First-principles data

With r²SCAN, we obtain for Fe$_2$La$_2$Si$_2$C (space group C2/m) a unit cell volume (Z = 2) of 256.8 Å³.